Simulation summary

In5P4Sb in I-4m2, No. 119 was studied in GFN1-xTB (tight binding), where its volume of the conventional unit cell equals 558.9 Å³, its number of atoms in the cell equals 20 and its volume per atom equals 27.94 Å³.

Within PET-OMat-S (machine-learned potential), BaPdAgZn in R3m, No. 160 is found to have a unit cell volume (hexagonal axes, 12 atoms) of 307.3 Å³.